First-principles data

Formula, Symmetry, Functional, Result
monoclinic Nb2TiSi3Ge3, "C2, monoclinic", r²SCAN+SOC, unit cell volume 273.4 Å³; number of atoms in the cell 18
orthorhombic Ba2Se3, "Cmc21, orthorhombic", MACE-MPA-0 (machine-learned potential), cell volume (20 atoms) 681.0 Å³
cubic PbCdPt, "F-43m, cubic", r2SCAN meta-GGA, unit cell volume 281.8 Å³; number of formula units Z 4
hexagonal AlAuZr, "P-6m2, hexagonal", DFT (PBEsol), volume of the unit cell (6 atoms) 108.6 Å³; volume per atom 18.09 Å³
Co, R-3m, r2SCAN meta-GGA, "cell volume (hexagonal axes, 9 atoms) 95.86 Å³"
monoclinic SnPb2CaTe4, "P2/m, monoclinic", HSE06 hybrid DFT, unit cell volume (Z = 1) 269.0 Å³
monoclinic Zn3LiKO4, "Cm, monoclinic", PET-MAD-S 1.6 (machine-learned potential), cell volume V (18 atoms) 220.2 Å³
Nb3Mo2Ge3C, P63/mcm, r2SCAN meta-GGA, volume of the unit cell (18 atoms) 264.4 Å³
Li4InO2, P-3m1, r2SCAN meta-GGA, volume of the conventional unit cell (Z = 11) 820.1 Å³; volume per atom 10.65 Å³
rhombohedral FeNaK3Cl6, "R-3m, rhombohedral", DFT (PBEsol), unit-cell volume (hexagonal axes) 930.1 Å³; number of atoms in the cell 33; volume per atom 28.18 Å³
orthorhombic AgAuTi4, "Cmmm, orthorhombic", OFR2, conventional cell volume (12 atoms) 200.1 Å³
tetragonal SnMoTi2, "P4/mmm, tetragonal", MS-B86bl, cell volume 69.00 Å³; number of atoms in the cell 4
tetragonal ScFeBi2O6, "P4/mmm, tetragonal", DFT (PBEsol), volume of the unit cell 120.2 Å³; number of formula units Z 1
SnSi7, R3, HSE06 hybrid DFT, unit cell volume (hexagonal axes) 467.5 Å³; number of formula units Z 3
Ba2EuSbO6, Fm-3m, r²SCAN0, unit cell volume (40 atoms) 606.0 Å³; volume per atom 15.15 Å³
orthorhombic Ge3SiO8, "Imm2, orthorhombic", SevenNet-0 (machine-learned potential), unit cell volume 446.2 Å³; number of atoms in the cell 48; volume per atom 9.296 Å³
antiperovskite AlPr3C, -, r2SCAN meta-GGA, unit-cell volume (Z = 1) 136.9 Å³
orthorhombic RhW3B3, "Cmcm, orthorhombic", r2SCAN meta-GGA, cell volume 305.8 Å³; number of atoms in the cell 28
tetragonal CrHfN, "P4/nmm, tetragonal", BLYP, cell volume 74.10 Å³; number of formula units Z 2
trigonal Sc3O4, "P-3m1, trigonal", r2SCAN meta-GGA, volume of the unit cell 89.04 Å³; number of formula units Z 1
tetragonal B3N2As, "I-4m2, tetragonal", DFT (PBEsol), conventional cell volume 97.41 Å³; number of formula units Z 2
Tl4(CO3)F2, Cm, r2SCAN meta-GGA, unit cell volume (20 atoms) 400.0 Å³
tetragonal Ta3As4, "I4/mmm, tetragonal", MACE-MPA-0 (machine-learned potential), volume of the conventional unit cell (Z = 2) 238.4 Å³; volume per atom 17.03 Å³
rhombohedral BaAsO3, "R3m, rhombohedral", MACE-MPA-0 (machine-learned potential), cell volume V (hexagonal axes) 557.5 Å³; number of formula units Z 6
trigonal Co2RaF6, "P-31m, trigonal", r²SCAN+U, cell volume V (Z = 1) 147.5 Å³
trigonal Al2Cd2Se3Te2, "P-3m1, trigonal", vdW-DF, conventional cell volume (Z = 1) 268.2 Å³; volume per atom 29.81 Å³
rhombohedral GaTaO2, "R-3m, rhombohedral", r2SCAN meta-GGA, unit-cell volume (hexagonal axes) 155.2 Å³; number of atoms in the cell 12
monoclinic MoVTi2N4, "Cm, monoclinic", PET-MAD-S 1.6 (machine-learned potential), cell volume V (Z = 2) 151.2 Å³
orthorhombic NbW5Ta, "Fmm2, orthorhombic", r2SCAN meta-GGA, unit-cell volume (Z = 4) 459.1 Å³
YNbO4, P2/c, SCAN, cell volume V (12 atoms) 145.9 Å³
orthorhombic Cr4LaSi2, "Pnnm, orthorhombic", DFT (PBE), volume of the unit cell 438.8 Å³; number of formula units Z 4
orthorhombic In2MnKCl5, "Cmc21, orthorhombic", r²SCAN+U+rVV10, cell volume 1000 Å³; number of atoms in the cell 36